Ba2AlO4 (I4/mmm, tetragonal), in the unit cell of Ba2InO4
functional: r²SCAN+D4
theoretical energy band gap: 0.0 eV

Sr2Pt3CuSn4 (P-4m2)
functional: SOGGA
density of electronic states g(E) within roughly 0.2 eV on either side of the Fermi level: 0.425 states/eV per atom

Ba4CoRe2O12 (R-3m, rhombohedral)
functional: r²SCAN+U
phonon cutoff frequency: 842 1/cm
highest Γ-point LO phonon wavenumber: 840 1/cm
average phonon frequency: 316 1/cm
Debye temperature ΘD based on the mean phonon frequency ⟨ω⟩: 606 K
maximum phonon gap width Δω_max: 53 1/cm
E_ZPE: 58.8 meV per atom

Se44Ge27As23S6 glass
functional: r²SCAN+rVV10
remark: a learned potential made the glass; this method failed its lab check; its conductivities tend to be low
Allen-Feldman thermal conductivity at 300 K: 0.157 W m-1 K-1
α(300 K): 0.115 mm²/s

C8H16HgMnN12S8 (I-4, tetragonal)
functional: r²SCAN+rVV10
manganese electric field gradient (Vzz): 3.98 ×10²¹ V/m²
electric field gradient asymmetry η at the manganese nucleus: 0.00
Mn quadrupolar coupling magnitude: 31.7 MHz
highest NQR transition frequency for Mn: 9.52 MHz

Tl2CdFeF6 (Immm, orthorhombic)
functional: HSE
theoretical energy band gap: 2.3 eV

TiNi4Al5 (P4/mmm, tetragonal)
functional: r²SCAN
mean atomic volume: 13 Å³ per atom

magnesium monoiodide (MgI) (P6_3/mmc, hexagonal)
functional: r²SCAN+rVV10
bulk modulus B0: 15 GPa

Ni2O(PO4) (Pnma), double counting: following, bands: pbesol, kelvin: 600
functional: PBEsol+DMFT at 600 K with no U on the anions, paramagnetic
DMFT spectral gap in the paramagnetic state: 0.0 eV
maximum persistent local magnetic moment along one axis in the paramagnetic state (DMFT): 1.54 μB
highest DMFT-calculated instantaneous local moment along the quantization axis: 1.711 μB

Y6IrO12 (R-3, rhombohedral)
functional: PBEsol+U
static dielectric constant κ: 20

WRu3 (P6_3/mmc, hexagonal), 99Ru nuclear gamma resonance (NGR) spectrum
functional: r²SCAN
δ(Ru) relative to metallic Ru: 0.04 mm/s
Ru quadrupole coupling constant: -0.18 mm/s
ruthenium electric field gradient (Vzz): -2.33 ×10²¹ V/m²
electric field gradient asymmetry η at the ruthenium nucleus: 0.41

Mn3O2F4 (P2_1/c, monoclinic)
functional: r²SCAN+U
ρ_calc: 4.36 g/cm3

BaCl2·H2O (Pnma, orthorhombic), substitutional nitrogen on the oxygen site
functional: r²SCAN with HSE06 band edges
zero-phonon line for electron capture in charge state 0: 3.62 eV
E_rel (e⁻ capture at q = 0): 1.31 eV
⟨ħω⟩ (e⁻ capture, initial q = 0): 49 meV
lower-bound Huang-Rhys factor for capture of an electron by the defect with charge 0: 26.5
classical nonradiative multiphonon (NMP) barrier for electron capture in charge state 0: 1.02 eV
emission peak energy for radiative electron capture in charge state 0: 2.31 eV

Cd3Al2Se6 (R3, rhombohedral)
functional: GGA-PBEsol
static dielectric constant κ: 10

K4SrPu3O12 (Im-3m, cubic)
functional: r²SCAN
mean atomic volume: 16 Å³ per atom

HfFeIr4Zn2 (P4/mmm, tetragonal)
functional: r²SCAN
mean interband ε″ (800–2500 nm): 22

La2CoZnSb (P4/mmm, tetragonal)
functional: r²SCAN+rVV10
ΔEf: -0.6 eV atom⁻¹

SmBi2O4Cl (P4/mmm, tetragonal), conduction-band electrons
functional: r²SCAN + spin-orbit coupling
S at carrier concentration 1e+18 cm⁻³ and T = 600 K: -444 μV K⁻¹
S at carrier concentration 1e+19 cm⁻³ and T = 600 K: -251 μV K⁻¹
S at carrier concentration 1e+20 cm⁻³ and T = 600 K: -93 μV K⁻¹

LaFBr2 (P63/mmc), -1.5% uniaxial strain along [11-20]
functional: PET-MAD-S 1.6+D3(BJ) (machine-learned potential)
lowest zone-centre optic mode frequency (negative when imaginary): 19.04 1/cm

TiV6Ga (Amm2, orthorhombic), in the unit cell of TiNb6Ga
functional: HSE
theoretical energy band gap: 0.0 eV

Y3Pt2Sn4 (C2/m, monoclinic)
functional: r²SCAN
400–700 nm absorption cross section per volume of a sphere in water in the small-particle limit: 16 μm²/μm³
700–1350 nm absorption cross section per volume of a sphere in water in the small-particle limit: 7.1 μm²/μm³

Pu2NiSb4 (P-4m2, tetragonal)
functional: r²SCAN+rVV10
abs(m_spin) on Pu (SOC): 4.60 μB

CmS2 (P2_1/m, monoclinic), +1.6% axial strain in the [001] direction
functional: DFT-LDA
magnetization M: 0.0 μ_B/atom

RuRh4Pd (P4/mmm)
functional: r²SCAN
imaginary part of the interband dielectric function at 3 eV: 16
imaginary part of the interband dielectric function at 5 eV: 3.8

K3NpO2F5 (I4_1/a, tetragonal)
functional: r²SCAN
ΔE_hull: 0.0 meV per atom
cohesive energy (E_coh): 4.75 eV atom⁻¹
ρ_calc: 4.29 g/cm3
formation energy per atom including spin-orbit coupling: -3.216 eV atom⁻¹

Ba2Ni3As4 (Fmmm)
functional: r²SCAN
average net Bader charge per Ba atom: 1.34 e
average net Bader charge per Ni atom: -0.02 e
average net Bader charge per As atom: -0.66 e

NaTaN2 (Pna2_1, orthorhombic)
functional: r²SCAN+rVV10
mean atomic volume: 15 Å³ per atom

CsCu(SO4)2 (C2/m)
functional: HSE
theoretical Eg (direct): 1.89 eV

Pd7Zn (Fm-3m)
functional: MS2
density of electronic states g(E) within roughly 0.2 eV on either side of the Fermi level: 1.415 states/eV per atom

PbNiBiF (P4/nmm, tetragonal)
functional: DFT-LDA
density of electronic states g(E) within roughly 0.2 eV on either side of the Fermi level: 0.642 states/eV per atom

FePt8, slab cut parallel to the (100) plane, approximately 8 Å thick, {110} in cubic notation, with silver replacing the outermost platinum
functional: PBEsol+DMFT
maximum dynamically screened moment of a d shell in the paramagnetic state: 2.923 μB
max. d-shell μ_inst: 3.047 μB

Nb2CoPd (P4/mmm, tetragonal)
functional: r²SCAN
mean atomic volume: 15 Å³ per atom